Q: What does the RPA on formation and cohesion (on r2SCAN's orbitals) give for Fe3Co (P4/mmm)?
A: The RPA cohesive energy is 4.24 eV/atom.